crystal	space group	theory	remark	result
RbCuF6	R-3, no. 148	DFT-HSE06	doubtful: two programs disagree under PBEsol	unit cell volume (hexagonal axes) 386.0 Å³; number of atoms in the cell 24
As2Te3	C2/m, no. 12	r2SCAN+rVV10	-	unit cell volume 585.0 Å³; number of atoms in the cell 20; volume per atom 29.25 Å³
Hg	Fm-3m, no. 225	r2SCAN+rVV10	-	unit cell volume 98.64 Å³; number of atoms in the cell 4
Cd3SSeTe	Imm2, no. 44	BLYP+D3(BJ)	-	unit cell volume (12 atoms) 353.7 Å³
Ga3AlAs3Sb	Cm, no. 8	GFN1-xTB (tight binding)	-	unit cell volume 392.8 Å³; number of formula units Z 2
SnGe	F-43m, no. 216	PET-OMAD-S (machine-learned potential)	-	unit cell volume 228.1 Å³; number of formula units Z 4
LiY2MoO6	P21/c, no. 14	r2SCAN+U	-	unit cell volume (Z = 2) 230.6 Å³
Sb8Te9	R-3m, no. 166	r2SCAN+rVV10	-	unit cell volume (hexagonal axes) 1660 Å³; number of formula units Z 3; volume per atom 32.54 Å³
La2Ni9Sb	Cmmm, no. 65	DFT-r2SCAN	-	unit cell volume 356.2 Å³; number of atoms in the cell 24
TiNi2Cu	P4/mmm, no. 123	DFT-PBEsol	-	unit cell volume (Z = 1) 47.41 Å³; volume per atom 11.85 Å³
ordered Cs0.5Na2.5Bi	P3m1, no. 156	DFT-PBEsol	-	unit cell volume 290.6 Å³; number of atoms in the cell 8; volume per atom 36.32 Å³
FeO2	P42nm	MACE-MPA-0+D3(BJ) (machine-learned potential)	-	unit cell volume 62.67 Å³; number of formula units Z 2
GaSe	C2/m, no. 12	PET-MAD-S 1.6+D3(BJ) (machine-learned potential)	-	unit cell volume 200.9 Å³; number of formula units Z 4
Rb2Ho2NpSe6	C2/m	r2SCAN+rVV10	-	unit cell volume 710.8 Å³; number of atoms in the cell 22
InCuS	Pma2, no. 28	r2SCAN+rVV10	doubtful: it relaxed to a cell whose proportions differ from the given one's by over 8%	unit cell volume 269.3 Å³; number of atoms in the cell 12
Ti4Hf2C5	R-3m, no. 166	DFT-PBEsol	-	unit cell volume (hexagonal axes) 405.0 Å³; number of formula units Z 3; volume per atom 12.27 Å³
ZrSiC2	P63mc, no. 186	DFT-PBEsol	-	unit cell volume (8 atoms) 105.6 Å³; volume per atom 13.20 Å³
LaYAl2O6	P4/mmm, no. 123	SevenNet-0 (machine-learned potential)	-	unit cell volume (10 atoms) 106.7 Å³
β-NaS	P63/mmc, no. 194	PET-MAD-S 1.6 (machine-learned potential)	-	unit cell volume (8 atoms) 175.1 Å³
ZnSnF6	R-3, no. 148	PBE0	-	unit cell volume (hexagonal axes) 348.5 Å³; number of formula units Z 3; volume per atom 14.52 Å³
TaNbO5	Pm, no. 6	DFT-PBEsol	-	unit cell volume (Z = 1) 96.40 Å³
C7H5Cl6OSb	P21/m	r2SCAN+rVV10	-	unit cell volume 644.8 Å³; number of formula units Z 2
Sr3Ta2SnO9	P4/mmm, no. 123	MACE-MPA-0 (machine-learned potential)	-	unit cell volume 204.7 Å³; number of formula units Z 1
Ni15PtAl4	P4/mmm, no. 123	DFT-r2SCAN	-	unit cell volume 223.2 Å³; number of atoms in the cell 20